According to r²SCAN, Cu3La4O4S4 (space group I-42m, #121) has a stiffness matrix element C11 of 155 GPa, a stiffness matrix element C12 of 55.6 GPa, a stiffness matrix element C13 of 63.0 GPa, a stiffness matrix element C33 of 90.1 GPa, a stiffness matrix element C44 of 41.9 GPa and a stiffness matrix element C66 of 56.3 GPa.
According to r²SCAN, Hf2MoIr (space group Fm-3m) has a stiffness matrix element C11 of 347 GPa, a stiffness matrix element C12 of 128 GPa and a stiffness matrix element C44 of 76.4 GPa.
According to r²SCAN, copper molybdenum oxide (Cu4Mo5O17) (space group P-1, #2) has a stiffness matrix element C45 of 5.0 GPa, a stiffness matrix element C46 of -4.2 GPa and a stiffness matrix element C56 of 1.6 GPa.
According to r²SCAN, calcium zirconium oxide (Ca2Zr7O16) (space group R-3, #148) has a stiffness matrix element C15 of 21.5 GPa.
According to r²SCAN, the Mg-Ag-Al compound MgAg2Al (space group Fm-3m, #225) has a stiffness matrix element C11 of 114 GPa, a stiffness matrix element C12 of 80.9 GPa and a stiffness matrix element C44 of 67.9 GPa.
According to r²SCAN, Tb2O2Te (space group I4/mmm, #139) has a stiffness matrix element C11 of 199 GPa, a stiffness matrix element C12 of 46.7 GPa, a stiffness matrix element C13 of 42.9 GPa, a stiffness matrix element C33 of 136 GPa, a stiffness matrix element C44 of 23.5 GPa and a stiffness matrix element C66 of 65.2 GPa.
According to r²SCAN, the Pt-Ga compound Pt5Ga3 (space group Cmmm, #65) has a stiffness matrix element C11 of 269 GPa, a stiffness matrix element C12 of 185 GPa, a stiffness matrix element C13 of 169 GPa, a stiffness matrix element C22 of 267 GPa, a stiffness matrix element C23 of 188 GPa and a stiffness matrix element C33 of 288 GPa.
At the r²SCAN level, iron zirconium silicide (Fe2ZrSi) (space group Fm-3m, #225) shows a stiffness matrix element C11 of 415 GPa, a stiffness matrix element C12 of 121 GPa and a stiffness matrix element C44 of 114 GPa.